| Crystal | Symmetry | Theory | Remark | Result |
|---|---|---|---|---|
| PtCuSn2 | P-3m1 | PET-OMat-S (machine-learned potential) | - | volume of the conventional unit cell (4 atoms) 80.53 Å³ |
| CoPt12Rh3 | P4/mmm | DFT (PBEsol) | - | volume of the conventional unit cell 231.7 Å³; number of formula units Z 1 |
| Mg2PbO4 | Fd-3m | SevenNet-0 (machine-learned potential) | - | volume of the conventional unit cell (Z = 8) 697.8 Å³ |
| KNaNi2Rh2AlSi3 | P4/nmm | r²SCAN+rVV10 | - | volume of the conventional unit cell (Z = 2) 363.8 Å³ |
| Zr6MnSb2 | P-62m, hexagonal | r2SCAN meta-GGA | - | volume of the conventional unit cell 196.5 Å³; number of atoms in the cell 9 |
| Gd7Fe4InGe12 | P4/m, tetragonal | PBE+U | - | volume of the conventional unit cell (Z = 1) 473.0 Å³ |
| MgCd2S3 | P-3m1, trigonal | r²SCAN+rVV10 | - | volume of the conventional unit cell (Z = 1) 115.3 Å³ |
| PbSiGe16C2 | Pm, monoclinic | PET-MAD-S 1.6 (machine-learned potential) | - | volume of the conventional unit cell 426.3 Å³; number of atoms in the cell 20; volume per atom 21.32 Å³ |
| SnPb5S6 | P-31m | PET-OMat-S (machine-learned potential) | - | volume of the conventional unit cell (Z = 1) 325.3 Å³; volume per atom 27.11 Å³ |
| Ni9AgAu2C3 | P-3m1, trigonal | r2SCAN meta-GGA | doubtful | volume of the conventional unit cell (15 atoms) 166.1 Å³ |
| Hf2Zr6Pd3Ag | P4/mmm, tetragonal | r2SCAN meta-GGA | - | volume of the conventional unit cell 241.9 Å³; number of formula units Z 1 |
| InAlSSe | Pm, monoclinic | MACE-MPA-0+D3(BJ) (machine-learned potential) | - | volume of the conventional unit cell 410.7 Å³; number of formula units Z 4 |
| Zn21S20 | Cm, monoclinic | r2SCAN meta-GGA | - | volume of the conventional unit cell 1601 Å³; number of formula units Z 2 |
| Ba2ZnSb2 | Cmc21, orthorhombic | PET-OMat-S (machine-learned potential) | - | volume of the conventional unit cell 748.7 Å³; number of formula units Z 4 |
| MnZrCl6 | R3, rhombohedral | r²SCAN+U | - | volume of the conventional unit cell (hexagonal axes) 661.7 Å³; number of atoms in the cell 24; volume per atom 27.57 Å³ |
| TaPd2 | Immm, orthorhombic | DFT-LDA | - | volume of the conventional unit cell (6 atoms) 89.40 Å³ |
| Cu2NiSn | Amm2, orthorhombic | DFT (PBEsol) | - | volume of the conventional unit cell (Z = 4) 212.7 Å³ |
| Zn3AgAl2 | Pm, monoclinic | SevenNet-l3i5 (machine-learned potential) | doubtful: it relaxed to a cell whose proportions differ from the given one's by over 8% | volume of the conventional unit cell 98.01 Å³; number of atoms in the cell 6 |
| Gd15TiSi8O40 | P1 | r2SCAN meta-GGA | - | volume of the conventional unit cell (Z = 1) 822.4 Å³ |
| NiMnSe2 | C2 | r2SCAN meta-GGA | - | volume of the conventional unit cell 353.8 Å³; number of atoms in the cell 16 |
| In3GaP4 | P-43m, cubic | r2SCAN meta-GGA | - | volume of the conventional unit cell 194.2 Å³; number of atoms in the cell 8 |
| BaSrRu2O6 | Amm2, orthorhombic | DFT (PBE) | - | volume of the conventional unit cell (20 atoms) 258.6 Å³ |
| InScAl3N5 | R3m, rhombohedral | HSE12 | - | volume of the conventional unit cell (hexagonal axes) 362.7 Å³; number of formula units Z 3 |
| Tl4HfS4 | P-1, triclinic | r²SCAN+rVV10 | - | volume of the conventional unit cell (Z = 5) 1178 Å³ |